Simulation summary

With r2SCAN+rVV10, we obtain for glassy Hf27.9Si10.3O32.1N29.6 (remark: a learned potential made the glass) an average BEC of Hf of 4.82 e, an average BEC of N of -3.02 e, an average BEC of O of -2.50 e and an average BEC of Si of 3.41 e. Calculations on MgGeTeO6 (space group P4_2nm) (temperature: 300) with DFT (r2SCAN) yield a largest principal value of the r2SCAN BTE lattice thermal conductivity tensor at 300 K of 26.99 W/(m·K), a direction-averaged phonon thermal conductivity of the isotopically pure crystal at 300 K from the Boltzmann transport equation with r2SCAN of 24.80 W/(m·K), a r2SCAN BTE 4ph share of heat-carrying phonon scattering at T = 300 K of 2.3 %, a phonon mean free path at 50% cumulative lattice thermal conductivity at 300 K (BTE, r2SCAN) of 96.0 nm, a lattice thermal conductivity along the a axis at 300 K from the Boltzmann transport equation with r2SCAN of 22.52 W/(m·K) and a lattice thermal conductivity along the b axis at 300 K (BTE, r2SCAN) of 22.52 W/(m·K). With hybrid DFT (HSE06), we obtain for substitutional W on the In site (WIn) in glassy InGaZnO4 (remark: this method failed its lab check; a learned potential made the glass) a σ of ε(+3/+2) − E_VBM over sites of 0.46 eV. Calculations on CuMg2GaS4 (space group I-42m) (300 K) with DFT (r2SCAN) yield a median free path ℓ of the phonons that carry heat of 110 nm, a median velocity of the phonons responsible for heat conduction of 2.7 km/s and a median phonon lifetime (heat-carrying modes) of 31 ps. In the lab, ZnTe (F-43m) shows a band gap of 2.25 eV (zinc blende). Calculations on cubic ZnTe (based on the r²SCAN-rVV10 crystal structure) with LC-ωPBE yield a calculated smallest direct gap of 6.73 eV. Calculations on MgAu5Ge (space group P4/mmm) with DFT (r2SCAN) yield an avg. Im ε_inter for λ from 800 to 2500 nm of 31. Calculations on YFe2Si2B (space group P4/mmm) with DFT (r2SCAN) yield an Y local moment of 0.03 Bohr magnetons, a Fe local moment of 1.70 Bohr magnetons, a Si local moment of -0.06 Bohr magnetons and a B local moment of -0.12 Bohr magnetons. With DFT (r2SCAN), we obtain for Mg3NbCo8 (space group P3m1) a D_calc of 6.77 g/cm³. Calculations on SrCdPF (space group P4/nmm) with r2SCAN+rVV10 yield a bulk modulus of 60 GPa. Calculations on CeVO4 (space group I41/amd) with r2SCAN+rVV10 yield a net magnetic moment μ of 0.17 μB/atom. With DFT (r2SCAN), we obtain for glassy germanium-selenium-sulfur (32 at.% Ge, 31 at.% Se and 37 at.% S) (remark: a learned potential made the glass) a static relative permittivity of 6.621. With DFT (r2SCAN), we obtain for Sm2Ru3Sn5 (space group I-43m) a Vzz at the Ru nucleus of 6.45 ×10²¹ V/m², an asymmetry parameter of the electric field gradient at Ru of 0.68, an abs(CQ) for Ru of 71.8 MHz and a highest nuclear quadrupole resonance frequency of ruthenium of 20.0 MHz.